formula	symmetry	case	functional	work function [eV]
HfBeGa₂	P4/mmm, no. 123	(212)-oriented surface	DFT-r2SCAN	4.3
V9InSn2	P-3c1	(10-10) surface	DFT-PBEsol	4.2
NiFe₅O₈	R3̄m, no. 166	(0001)-oriented surface, terminated by half a plane of Ni over Fe	DFT-r2SCAN	4.1
Rb₃Au₇	Cmmm, no. 65	(110)-oriented surface, terminated by Rb over 2 Au	DFT-r2SCAN	2.5